Simulation summary

DFT-r2SCAN gives GdMoO4Br (space group P-1) a mean electron mass of 1.80 electron masses.
DFT-r2SCAN gives ζ-Fe2N-type V2C a field gradient Vzz (V) of -5.04 ×10²¹ V/m², a field gradient's asymmetry (V) of 0.67, a quadrupole coupling size (V) of 6.34 MHz, a highest NQR line (V) of 1.29 MHz, a field gradient Vzz (C) of -0.30 ×10²¹ V/m² and a field gradient's asymmetry (C) of 0.52.
DFT-r2SCAN predicts that Ag5BiS5 (space group C2/m) has a volume of 21 Å³ per atom.
r2SCAN+rVV10 shifted to the HSE06 gap predicts that KDy(C2O4)(SO4)·H2O (space group P21/c) (remark: 4f levels left out) has an onset of direct absorption at 1 per μm of 5.21 eV, a calculated onset above band gap of 0.16 eV, an onset of direct absorption at 10 per μm of 6.46 eV, a direct absorption at 589 nm of 0.00 per μm and an efficiency of an ideal solar cell 0.5 μm thick by direct absorption of 0.0 %.
MGGAC gives CrGa2Bi2 (space group Ibam) a density of states within about 0.2 eV of the Fermi level of 0.180 states/eV per atom, a spin polarisation near the Fermi level of -16.14 % and a largest spin moment on one atom of 2.425 μB.
r2SCAN+rVV10 predicts that Cs2PdI3Br (space group Amm2) has a mean Bader basin volume (Cs) of 39.1 Å³, a mean Bader basin volume (Pd) of 26.6 Å³, a mean Bader basin volume (I) of 50.4 Å³ and a mean Bader basin volume (Br) of 39.2 Å³.
DFT-r2SCAN predicts that CdSO4·H2O (space group P2_1/c) has a mean Bader charge (Cd) of 1.47 e, a mean Bader charge (H) of 0.65 e, a mean Bader charge (S) of 4.08 e and a mean Bader charge (O) of -1.37 e.
DFT-r2SCAN gives Sc3Ir2Ni (space group Cmmm) an electron-phonon coupling constant λ of 0.132 and an electrons' mean free path at 300 K of 20.88 nm.
r2SCAN + SOC predicts that electrons in Mg4Nb2O9 (space group P-3c1) has a Seebeck coefficient at 900 K (doping 1e+18 per cm³) of -731 μV/K, a Seebeck coefficient at 900 K (doping 1e+19 per cm³) of -533 μV/K and a Seebeck coefficient at 900 K (doping 1e+20 per cm³) of -337 μV/K.
r2SCAN + SOC predicts that HfTiAu6 (space group Pmm2) has an orbital moments (spins along c, Hf) of -0.002 μB and an orbital moments (spins along c, Ti) of -0.001 μB.
r2SCAN+U gives fresnoite-type Rb2V3O8 a bulk over shear modulus of 1.94, a longitudinal sound speed of 4.56 km/s, a transverse sound speed of 2.52 km/s, a mean sound speed of 2.81 km/s, a Debye temperature of 325 K and a minimum lattice thermal conductivity of 0.81 W/(m K).
r2SCAN+U gives Sr2Mn2O5 (space group Pbam) a net moment of 0.0 μB per atom.
DFT-r2SCAN gives AgInGeSe4 (space group I-4) (remark: signs depend on the cell's orientation) a second-harmonic coefficient (d14) of 61.0 pm/V and a second-harmonic coefficient (d31) of -39.2 pm/V.
PET-OMat-S (machine-learned potential) gives Cu4ZnSn (space group P-1) a shear modulus (Hill average) of 26.09 GPa, a Young's modulus (Hill average) of 72.13 GPa, a Poisson's ratio (Hill average) of 0.382, a longitudinal speed of sound in a polycrystal of 3.991 km/s, a transverse speed of sound in a polycrystal of 1.743 km/s and an elastic Debye temperature of 242.4 K.
DFT-r2SCAN gives TbNi3Cu2 (space group P6/mmm) a bulk modulus of 153 GPa.
DFT-r2SCAN predicts that C14 SrMg2 (space group P63/mmc) has a highest phonon energy of 30 meV.